First-principles data

wurtzite AlN (space group P63mc)
functional: DFT-HSE06
high-frequency dielectric constant: 4.14
expt.: electronic permittivity = 4.6

molybdenum oxytetrafluoride (MoOF4) (space group P21/c, No. 14)
functional: DFT-HSE06
high-frequency dielectric constant: 2.38
refraction index: 1.54
birefringence Δn: 0.027
below-bandgap Fresnel reflectance: 0.046
α_e: 6.35 Å³ per formula unit